formula; symmetry; method; result
Sc8PTe3Se3; R-3m; r²SCAN; "interband part of Im ε(ω) at a photon energy of 0.5 eV 62; interband part of Im ε(ω) at a photon energy of 0.75 eV 29; interband part of Im ε(ω) at a photon energy of 1 eV 18; interband part of Im ε(ω) at a photon energy of 1.25 eV 15; interband part of Im ε(ω) at a photon energy of 1.5 eV 14; interband part of Im ε(ω) at a photon energy of 2 eV 8.0"
Ca3PdAu2Sn3; P-62m; r²SCAN; "interband part of Im ε(ω) at a photon energy of 3 eV 9.6; interband part of Im ε(ω) at a photon energy of 5 eV 6.7"
Zr2SnC MAX phase; P63/mmc; r²SCAN; "interband part of Im ε(ω) at a photon energy of 3 eV 14; interband part of Im ε(ω) at a photon energy of 5 eV 10"
Sc6Sb5Te; C2/m; r2SCAN+rVV10; "interband part of Im ε(ω) at a photon energy of 0.5 eV 3.0; interband part of Im ε(ω) at a photon energy of 0.75 eV 7.5; interband part of Im ε(ω) at a photon energy of 1 eV 11; interband part of Im ε(ω) at a photon energy of 1.25 eV 11; interband part of Im ε(ω) at a photon energy of 1.5 eV 12; interband part of Im ε(ω) at a photon energy of 2 eV 14"
CaMg7Cu5; Imm2; r²SCAN; "interband part of Im ε(ω) at a photon energy of 0.5 eV 134; interband part of Im ε(ω) at a photon energy of 0.75 eV 64; interband part of Im ε(ω) at a photon energy of 1 eV 45; interband part of Im ε(ω) at a photon energy of 1.25 eV 22; interband part of Im ε(ω) at a photon energy of 1.5 eV 12; interband part of Im ε(ω) at a photon energy of 2 eV 7.4"
Ga2Ir4Sr3; C2/m; r²SCAN; "interband part of Im ε(ω) at a photon energy of 3 eV 12; interband part of Im ε(ω) at a photon energy of 5 eV 5.5"
Ca3Au3Si; C2/m; r²SCAN; "interband part of Im ε(ω) at a photon energy of 3 eV 7.5; interband part of Im ε(ω) at a photon energy of 5 eV 5.2"
ordered Ta2.5Nb2.5Ir; C2/m; r²SCAN; "interband part of Im ε(ω) at a photon energy of 3 eV 17; interband part of Im ε(ω) at a photon energy of 5 eV 16"
Pd2NiLa3; P21/m; r²SCAN; "interband part of Im ε(ω) at a photon energy of 3 eV 12; interband part of Im ε(ω) at a photon energy of 5 eV 6.6"
PtMgSm; P-62m; r²SCAN; "interband part of Im ε(ω) at a photon energy of 3 eV 7.2; interband part of Im ε(ω) at a photon energy of 5 eV 6.2"
Sr2Ag3Ge; Pmm2; r²SCAN; "interband part of Im ε(ω) at a photon energy of 3 eV 6.6; interband part of Im ε(ω) at a photon energy of 5 eV 3.6"
NiY2As2; P63/mmc; r²SCAN; "interband part of Im ε(ω) at a photon energy of 0.5 eV 1.8; interband part of Im ε(ω) at a photon energy of 0.75 eV 6.7; interband part of Im ε(ω) at a photon energy of 1 eV 14; interband part of Im ε(ω) at a photon energy of 1.25 eV 23; interband part of Im ε(ω) at a photon energy of 1.5 eV 16; interband part of Im ε(ω) at a photon energy of 2 eV 10"
Zn2Pd2LaCa; P-3m1; r²SCAN; "interband part of Im ε(ω) at a photon energy of 3 eV 7.6; interband part of Im ε(ω) at a photon energy of 5 eV 3.8"
RuRh9Pt2; P4/mmm; r²SCAN; "interband part of Im ε(ω) at a photon energy of 3 eV 16; interband part of Im ε(ω) at a photon energy of 5 eV 3.9"
Bi2NiZr4; I4/mcm; r²SCAN; "interband part of Im ε(ω) at a photon energy of 3 eV 15; interband part of Im ε(ω) at a photon energy of 5 eV 12"
Mg6IrGa2; P-62m; r²SCAN; "interband part of Im ε(ω) at a photon energy of 0.5 eV 80; interband part of Im ε(ω) at a photon energy of 0.75 eV 74; interband part of Im ε(ω) at a photon energy of 1 eV 60; interband part of Im ε(ω) at a photon energy of 1.25 eV 31; interband part of Im ε(ω) at a photon energy of 1.5 eV 28; interband part of Im ε(ω) at a photon energy of 2 eV 26"
CaMnRhSi2; I-4m2; r²SCAN; "interband part of Im ε(ω) at a photon energy of 0.5 eV 38; interband part of Im ε(ω) at a photon energy of 0.75 eV 32; interband part of Im ε(ω) at a photon energy of 1 eV 20; interband part of Im ε(ω) at a photon energy of 1.25 eV 19; interband part of Im ε(ω) at a photon energy of 1.5 eV 19; interband part of Im ε(ω) at a photon energy of 2 eV 17"
Al3AuMg2; P63/mmc; r²SCAN; "interband part of Im ε(ω) at a photon energy of 0.5 eV 69; interband part of Im ε(ω) at a photon energy of 0.75 eV 67; interband part of Im ε(ω) at a photon energy of 1 eV 69; interband part of Im ε(ω) at a photon energy of 1.25 eV 61; interband part of Im ε(ω) at a photon energy of 1.5 eV 40; interband part of Im ε(ω) at a photon energy of 2 eV 34"
Zn6RhBa2; P-3m1; r²SCAN; "interband part of Im ε(ω) at a photon energy of 3 eV 7.4; interband part of Im ε(ω) at a photon energy of 5 eV 4.4"
Ni4Ca4Si3; Cmcm; r²SCAN; "interband part of Im ε(ω) at a photon energy of 3 eV 8.1; interband part of Im ε(ω) at a photon energy of 5 eV 5.3"
La2Mg6Zn3; P-62m; r²SCAN; "interband part of Im ε(ω) at a photon energy of 3 eV 8.3; interband part of Im ε(ω) at a photon energy of 5 eV 3.1"
AgMgSc2; P4/mmm; r²SCAN; "interband part of Im ε(ω) at a photon energy of 3 eV 8.3; interband part of Im ε(ω) at a photon energy of 5 eV 7.0"
Cu6YO8Br; Fm-3m; r²SCAN; "interband part of Im ε(ω) at a photon energy of 0.5 eV 15; interband part of Im ε(ω) at a photon energy of 0.75 eV 11; interband part of Im ε(ω) at a photon energy of 1 eV 6.2; interband part of Im ε(ω) at a photon energy of 1.25 eV 4.2; interband part of Im ε(ω) at a photon energy of 1.5 eV 5.7; interband part of Im ε(ω) at a photon energy of 2 eV 5.6"
SrPt2Ge; Pnma; r²SCAN; "interband part of Im ε(ω) at a photon energy of 0.5 eV 49; interband part of Im ε(ω) at a photon energy of 0.75 eV 28; interband part of Im ε(ω) at a photon energy of 1 eV 17; interband part of Im ε(ω) at a photon energy of 1.25 eV 16; interband part of Im ε(ω) at a photon energy of 1.5 eV 16; interband part of Im ε(ω) at a photon energy of 2 eV 16"